compound  symmetry  functional  result
NdFeO3  Pnma  r2SCAN+U  electron DOS effective mass 4.1 m_0; CB effective density of states at 300 K 2.1e+20 cm^-3; separation between the lowest conduction band and the next one of the same spin 0.02 eV; m$_h$* 1.5 m_0; valence band DOS mass 2.0 m_0; N$_v$ at 300 K 7.2e+19 cm^-3
BaLa$_2$IrO$_6$(O$_2$)  P2/m  DFT (r2SCAN)  electron DOS effective mass 14 m_0; CB effective density of states at 300 K 1.4e+21 cm^-3; separation between the lowest conduction band and the next one of the same spin 0.00 eV; m$_h$* 3.6 m_0; valence band DOS mass 5.9 m_0; N$_v$ at 300 K 3.6e+20 cm^-3
Y$_4$Ti$_3$O$_{12}$  P$\bar{1}$  DFT (r2SCAN)  electron DOS effective mass 11 m_0; CB effective density of states at 300 K 8.8e+20 cm^-3; energy difference between the first and second conduction bands 0.05 eV; m$_h$* 4.7 m_0; valence band DOS mass 5.3 m_0; N$_v$ at 300 K 3e+20 cm^-3
Rb2USb2Se6  C2/m  r2SCAN+rVV10  electron DOS effective mass 15 m_0; CB effective density of states at 300 K 1.4e+21 cm^-3; separation between the lowest conduction band and the next one of the same spin 0.00 eV; m$_h$* 7.4 m_0; valence band DOS mass 6.5 m_0; N$_v$ at 300 K 4.1e+20 cm^-3